Computed values

| Formula | Space group | System | Method | Remark | Result |
|---|---|---|---|---|---|
| P-6m2 MoP(10-11) on R-3m RbSmSe2(10-14) | - | - | r2SCAN+rVV10 | this method failed a lab check: work of separation | work of separation 1.39 J/m² |
| triclinic Ba3Al4O9 | #2 | hydrogen interstitial | hybrid DFT (HSE06) | - | transition level above valence band (+1/-1) 3.61 eV; transition level below conduction band (+1/-1) 1.81 eV |